DFT results

crystal; space group; method; result
Sc2Bi2SrO7; R32, rhombohedral; PBEsol; "volume of the conventional unit cell (hexagonal axes, Z = 3) 664.9 Å³; volume per atom 18.47 Å³"
Al2In5Sb3As4; R3m, rhombohedral; PBEsol; "volume of the conventional unit cell (hexagonal axes) 1231 Å³; number of atoms in the cell 42"
SrLaAlGeO6; F-43m; HSE06; "volume of the conventional unit cell 435.2 Å³; number of formula units Z 4"
PbSrBa; P4/nmm, tetragonal; HSE06; "volume of the conventional unit cell 263.7 Å³; number of atoms in the cell 6"
rutile ZnF2; -; r2SCAN; "volume of the conventional unit cell 69.54 Å³; number of atoms in the cell 6; volume per atom 11.59 Å³"
L12 Ni3Si; -; HISS; volume of the conventional unit cell (4 atoms) 40.78 Å³
InAlN2; P-4m2, tetragonal; PW91; volume of the conventional unit cell (4 atoms) 52.30 Å³
PbSrHf2O6; Amm2; MACE-MPA-0 (machine-learned potential); volume of the conventional unit cell (Z = 2) 288.7 Å³